Simulation summary

[DFT-r2SCAN] BaCa2Pd2 (C2/m): E_hull = 77 meV atom⁻¹, energy of cohesion = 3.39 eV atom⁻¹, N(EF) = 0.49 per eV per atom, γ_band = 5.70 mJ/(mol K²), ρ_calc = 4.61 g/cc
[r²SCAN+rVV10] amorphous 87ZrO2·13TiO2 (remark: a learned potential made the glass): vibrational entropy (300 K) = 2.21 k_B per atom, ZPE = 69.3 meV atom⁻¹
[DFT-r2SCAN] Zr4Ti2C3Sb3 (C2/c): E_hull = 68 meV atom⁻¹, energy of cohesion = 6.05 eV atom⁻¹, N(EF) = 0.53 per eV per atom, γ_band = 15.0 mJ/(mol K²), ρ_calc = 7.01 g/cc, formation enthalpy with spin-orbit coupling = -0.836 eV atom⁻¹
[r²SCAN+rVV10] a-Si38C38H24 (density 2.109 g/cm³) (remark: a learned potential made the glass): vibrational entropy (300 K) = 1.114 k_B per atom, ZPE = 136 meV atom⁻¹
[DFT-r2SCAN] GdY15O24 (C2): S_vib(50 K) = 36 J/(mol K), S_vib(100 K) = 168 J/(mol K), S_vib(200 K) = 504 J/(mol K), S_vib(298 K) = 796 J/(mol K), S_vib(600 K) = 1416 J/(mol K), S_vib(1000 K) = 1908 J/(mol K)
[PBEsol+DMFT] CrIr3 (P2/m) (remark: not the ground state): Sommerfeld parameter γ = 19.152 mJ/(mol K²)
[DFT-r2SCAN] LuCu6O8 (Fm-3m): E_hull = 44 meV atom⁻¹, energy of cohesion = 4.61 eV atom⁻¹, N(EF) = 0.09 per eV per atom, γ_band = 3.3 mJ/(mol K²), ρ_calc = 5.86 g/cc
[DFT-r2SCAN] Sr5ZnGa2 (I4/mcm): E_hull = 17 meV atom⁻¹, energy of cohesion = 2.31 eV atom⁻¹, N(EF) = 0.52 per eV per atom, γ_band = 9.84 mJ/(mol K²), ρ_calc = 3.72 g/cc
[DFT-r2SCAN] ZnInGa3 (I4mm): E_hull = 50 meV atom⁻¹, energy of cohesion = 2.43 eV atom⁻¹, N(EF) = 0.31 per eV per atom, γ_band = 3.70 mJ/(mol K²), ρ_calc = 6.65 g/cc
[PBEsol+DMFT] PrRhSi (P4/nmm): Sommerfeld parameter γ = 5.601 mJ/(mol K²)
[DFT-r2SCAN] EuGeTeO6 (P312): E_hull = 30 meV atom⁻¹, energy of cohesion = 4.77 eV atom⁻¹, N(EF) = 0.37 per eV per atom, γ_band = 7.92 mJ/(mol K²), ρ_calc = 6.19 g/cc, formation enthalpy with spin-orbit coupling = -1.940 eV atom⁻¹
[DFT-r2SCAN] Sc3S (Cmcm): S_vib(50 K) = 5.6 J/(mol K), S_vib(100 K) = 28.8 J/(mol K), S_vib(200 K) = 77.6 J/(mol K), S_vib(298 K) = 112.8 J/(mol K), S_vib(600 K) = 179.6 J/(mol K), S_vib(1000 K) = 229.6 J/(mol K)
[r²SCAN+rVV10] AlCl4 (C2/m): S_vib(50 K) = 29.0 J/(mol K), S_vib(100 K) = 64.0 J/(mol K), S_vib(200 K) = 122.5 J/(mol K), S_vib(298 K) = 164.5 J/(mol K), S_vib(600 K) = 246.5 J/(mol K), S_vib(1000 K) = 309.0 J/(mol K)
[DFT-r2SCAN] Ba4Ir (Fdd2): E_hull = 8 meV atom⁻¹, energy of cohesion = 3.26 eV atom⁻¹, N(EF) = 0.56 per eV per atom, γ_band = 6.65 mJ/(mol K²), ρ_calc = 4.76 g/cc, formation enthalpy with spin-orbit coupling = -0.178 eV atom⁻¹
[DFT-r2SCAN] gallium(III) sulfide (Ga2S3) (Imm2): heat capacity Cv at 50 K = 28.0 J/(mol K), heat capacity Cv at 100 K = 60.5 J/(mol K), heat capacity Cv at 200 K = 97.0 J/(mol K), heat capacity Cv at 298 K = 110.5 J/(mol K), heat capacity Cv at 600 K = 121.0 J/(mol K), heat capacity Cv at 1000 K = 123.5 J/(mol K); vs observed: Ga2S3 (Cc): heat capacity 25 cal/(mol K) (298 K)
[PET-OMAD-S (machine-learned potential)] HfZr3O (Pm-3m): lowest zone-centre optic mode frequency (negative when imaginary) = 125.2 cm⁻¹, direction-averaged CLTE at 300 K = 7.191 ×10⁻⁶ K⁻¹, Grüneisen coefficient at a temperature of 300 K = 1.289, constant-pressure heat capacity at 300 K = 114.10 J/(mol K), 298.15 K entropy = 163.15 J/(mol K)
[DFT-r2SCAN] NaCaVO4 (Cmcm): heat capacity Cv at 50 K = 24.5 J/(mol K), heat capacity Cv at 100 K = 64.4 J/(mol K), heat capacity Cv at 200 K = 111.3 J/(mol K), heat capacity Cv at 298 K = 134.4 J/(mol K), heat capacity Cv at 600 K = 160.3 J/(mol K), heat capacity Cv at 1000 K = 169.4 J/(mol K)
[DFT-r2SCAN] Ni13In9 with Zn on 5 of 13 Ni sites and Al on 4 of 9 In sites (remark: it fails the test of stability): relative formation volume = -9.91 %, formation enthalpy ΔHf = -0.251 eV/atom, energy above the convex hull of competing phases = 0.12 eV/atom
[DFT-r2SCAN] BaPt2Ga4 (Immm): E_hull = 15 meV atom⁻¹, energy of cohesion = 4.28 eV atom⁻¹, N(EF) = 0.33 per eV per atom, γ_band = 5.53 mJ/(mol K²), ρ_calc = 9.94 g/cc, formation enthalpy with spin-orbit coupling = -0.728 eV atom⁻¹
[DFT-r2SCAN] Sc3MgN (Pm): E_hull = 74 meV atom⁻¹, energy of cohesion = 4.54 eV atom⁻¹, N(EF) = 0.65 per eV per atom, γ_band = 7.60 mJ/(mol K²), ρ_calc = 3.01 g/cc
[DFT-r2SCAN] HfZr2Cu4Si4 (Immm): E_hull = 13 meV atom⁻¹, energy of cohesion = 5.31 eV atom⁻¹, N(EF) = 0.43 per eV per atom, γ_band = 11.2 mJ/(mol K²), ρ_calc = 7.45 g/cc, formation enthalpy with spin-orbit coupling = -0.584 eV atom⁻¹
[r²SCAN+rVV10] Al2Te5 (C2/m): S_vib(50 K) = 55.3 J/(mol K), S_vib(100 K) = 125.3 J/(mol K), S_vib(200 K) = 222.6 J/(mol K), S_vib(298 K) = 287.0 J/(mol K), S_vib(600 K) = 405.3 J/(mol K), S_vib(1000 K) = 493.5 J/(mol K)
[r²SCAN, harmonic] LaMg2TaN4 (I-42m): r2SCAN ratio of the top to the bottom of the first phonon gap (1 if gapless) = 1.09, ZPVE (r²SCAN) = 67.5 meV atom⁻¹, entropy of lattice vibrations at 298 K at the r2SCAN level = 157.6 J/(mol K)
[a learned potential, harmonic, on a structure that the potential relaxed and DFT didn't] BaV2O2F8 (P6): upper edge divided by lower edge of the lowest-frequency gap in the phonon spectrum computed with a machine-learning force field (1 without a gap) = 1.38, ZPE (MLIP) = 58.3 meV atom⁻¹, vibrational entropy at 298 K by a learned potential = 364 J/(mol K)
[DFT-r2SCAN] Ag2AuZn (P4/mmm): E_hull = 33 meV atom⁻¹, energy of cohesion = 2.75 eV atom⁻¹, N(EF) = 0.28 per eV per atom, γ_band = 2.64 mJ/(mol K²), ρ_calc = 12.01 g/cc, formation enthalpy with spin-orbit coupling = -0.096 eV atom⁻¹
[DFT-r2SCAN] Ba2CaCu2MoO8 (P4/mmm): E_hull = 78 meV atom⁻¹, energy of cohesion = 5.27 eV atom⁻¹, N(EF) = 0.10 per eV per atom, γ_band = 3.2 mJ/(mol K²), ρ_calc = 6.04 g/cc
[DFT-r2SCAN] Ru2As3 (C2/m): E_hull = 92 meV atom⁻¹, energy of cohesion = 4.55 eV atom⁻¹, N(EF) = 0.33 per eV per atom, γ_band = 3.85 mJ/(mol K²), ρ_calc = 8.61 g/cc
[DFT-r2SCAN] orthorhombic Fe3B (Pnma): E_hull = 21 meV atom⁻¹, energy of cohesion = 5.21 eV atom⁻¹, N(EF) = 0.43 per eV per atom, γ_band = 4.04 mJ/(mol K²), ρ_calc = 7.45 g/cc; vs observed: Fe3B (phase not stated): density 7.383 g/cm³ (X-ray)
[DFT-r2SCAN] Mg8RhZn2 (C2/m): E_hull = 50 meV atom⁻¹, energy of cohesion = 2.15 eV atom⁻¹, N(EF) = 0.36 per eV per atom, γ_band = 9.2 mJ/(mol K²), ρ_calc = 3.38 g/cc
[DFT-r2SCAN] ordered Sr1.5Ca1.5Au2 (Amm2): E_hull = 23 meV atom⁻¹, energy of cohesion = 3.24 eV atom⁻¹, N(EF) = 0.70 per eV per atom, γ_band = 8.20 mJ/(mol K²), ρ_calc = 6.54 g/cc, formation enthalpy with spin-orbit coupling = -0.709 eV atom⁻¹
[PBEsol+DMFT] TiZr2N3 (P6_3/mmc): Sommerfeld parameter γ = 7.632 mJ/(mol K²)
[DFT-r2SCAN] Ru2PtAl3 (P4/mmm): E_hull = 51 meV atom⁻¹, energy of cohesion = 5.74 eV atom⁻¹, N(EF) = 0.38 per eV per atom, γ_band = 5.34 mJ/(mol K²), ρ_calc = 9.77 g/cc, formation enthalpy with spin-orbit coupling = -0.885 eV atom⁻¹